First-principles data

Within r2SCAN+rVV10, PbZrO3 (R-3) is found to have a conventional cell volume (hexagonal axes, 30 atoms) of 488.9 Å³.